DFT results

Crystal  Symmetry  Case  Theory  Calculated largest energy gap near the Fermi level [eV]  Calculated electronic gap between occupied and empty levels [eV]
InGa2P2Sb  Cm, No. 8  P(In)^0 defect, cell size N_atoms = 36  r²SCAN+D3(BJ)-ATM  0.225  0.225
CaAl2O4 (monocalcium aluminate)  P2_1/m, No. 11  -  r²SCANh  6.651  6.651